DFT results

r²SCAN, harmonic run on orthorhombic LaInO3 [Pnma], element: O finished: r2SCAN first phonon gap ω_top/ω_bottom (no gap = 1) = 1.03, zero-point energy (r2SCAN) = 52.7 meV per atom, r2SCAN vibrational entropy at 298 K = 120.5 J/(mol K), r2SCAN O-projected mean phonon frequency ⟨ω⟩ = 369 1/cm, mean force constant of O (r2SCAN) = 147 N/m, RMS displacement of O along one axis at 0 K (r2SCAN) = 0.0597 Å
r²SCAN, harmonic run on gallium aluminum oxide Ga3Al5O12 [Cm] finished: r2SCAN first phonon gap ω_top/ω_bottom (no gap = 1) = 1, zero-point energy (r2SCAN) = 85.4 meV per atom, r2SCAN vibrational entropy at 298 K = 264 J/(mol K)
r²SCAN, harmonic run on Cu3GaS4 [I-42m] finished: r2SCAN first phonon gap ω_top/ω_bottom (no gap = 1) = 1.45, zero-point energy (r2SCAN) = 39.6 meV per atom, r2SCAN vibrational entropy at 298 K = 235.2 J/(mol K)
r²SCAN+rVV10, harmonic run on I2 Te1 Zr2 [P6_3/mmc] finished: r2SCAN first phonon gap ω_top/ω_bottom (no gap = 1) = 1.16, zero-point energy (r2SCAN) = 25.9 meV per atom, r2SCAN vibrational entropy at 298 K = 187.5 J/(mol K)
r²SCAN, harmonic run on nickel germanide Ni3Ge [Pmmn] finished: r2SCAN first phonon gap ω_top/ω_bottom (no gap = 1) = 1, zero-point energy (r2SCAN) = 35.1 meV per atom, r2SCAN vibrational entropy at 298 K = 119.2 J/(mol K)
r²SCAN, harmonic run on barium niobium sulfide Ba3Nb2S7 [I4/mmm] finished: r2SCAN first phonon gap ω_top/ω_bottom (no gap = 1) = 1.03, zero-point energy (r2SCAN) = 32.3 meV per atom, r2SCAN vibrational entropy at 298 K = 424 J/(mol K)
harmonic phonons (r²SCAN, with PBEsol+U's Born charges) run on lanthanum iron oxide La3FeO6 [Cmc2_1], element: O finished: r2SCAN first phonon gap ω_top/ω_bottom (no gap = 1) = 1.07, zero-point energy (r2SCAN) = 52.9 meV per atom, r2SCAN vibrational entropy at 298 K = 239 J/(mol K), molar heat capacity at constant volume at 298 K (harmonic, r²SCAN) = 208 J/(mol K), r2SCAN O-projected mean phonon frequency ⟨ω⟩ = 360 1/cm, mean force constant of O (r2SCAN) = 141 N/m
r²SCAN, harmonic run on tantalum niobium carbide TaNb2C3 [P6_3/mmc] finished: r2SCAN first phonon gap ω_top/ω_bottom (no gap = 1) = 2.12, zero-point energy (r2SCAN) = 71.0 meV per atom, r2SCAN vibrational entropy at 298 K = 112.8 J/(mol K)
r²SCAN+rVV10, harmonic run on bismuth scandium oxide BiScO4 [P2/c] finished: r2SCAN first phonon gap ω_top/ω_bottom (no gap = 1) = 1, zero-point energy (r2SCAN) = 65.3 meV per atom, r2SCAN vibrational entropy at 298 K = 114.6 J/(mol K)
r²SCAN, harmonic run on Ge2 O6 Ti1 [C2/c] finished: r2SCAN first phonon gap ω_top/ω_bottom (no gap = 1) = 1.1, zero-point energy (r2SCAN) = 78.4 meV per atom, r2SCAN vibrational entropy at 298 K = 160.2 J/(mol K)
r²SCAN, harmonic run on calcium nickel oxide CaNi2O4 [Pnma] finished: r2SCAN first phonon gap ω_top/ω_bottom (no gap = 1) = 1, zero-point energy (r2SCAN) = 63.2 meV per atom, r2SCAN vibrational entropy at 298 K = 125.3 J/(mol K), harmonic vibrational heat capacity per unit volume at 298 K calculated with r2SCAN = 3.37 MJ/(m³·K)
r²SCAN, harmonic run on barium magnesium antimonide BaMg2Sb2 [P-3m1] finished: r2SCAN first phonon gap ω_top/ω_bottom (no gap = 1) = 1.37, zero-point energy (r2SCAN) = 25.9 meV per atom, r2SCAN vibrational entropy at 298 K = 194.0 J/(mol K)
r²SCAN, harmonic run on NaNb3O8 [Ibam] finished: r2SCAN first phonon gap ω_top/ω_bottom (no gap = 1) = 1, zero-point energy (r2SCAN) = 69.8 meV per atom, r2SCAN vibrational entropy at 298 K = 223 J/(mol K)
r²SCAN, harmonic run on Sr-Pd-Tl compound SrPd2Tl2 [Pnma] finished: r2SCAN first phonon gap ω_top/ω_bottom (no gap = 1) = 1, zero-point energy (r2SCAN) = 16.3 meV per atom, r2SCAN vibrational entropy at 298 K = 248.0 J/(mol K)
r²SCAN, harmonic run on mercury zinc sulfide HgZnS2 [R3m] finished: r2SCAN first phonon gap ω_top/ω_bottom (no gap = 1) = 1.18, zero-point energy (r2SCAN) = 32.7 meV per atom, r2SCAN vibrational entropy at 298 K = 148.8 J/(mol K)
r²SCAN+rVV10, harmonic run on La5 Sb1 Te4 [R-3m], element: Te finished: r2SCAN first phonon gap ω_top/ω_bottom (no gap = 1) = 1, zero-point energy (r2SCAN) = 19.0 meV per atom, r2SCAN vibrational entropy at 298 K = 449 J/(mol K), r2SCAN Te-projected mean phonon frequency ⟨ω⟩ = 108 1/cm, mean force constant of Te (r2SCAN) = 97 N/m, RMS displacement of Te along one axis at 0 K (r2SCAN) = 0.0385 Å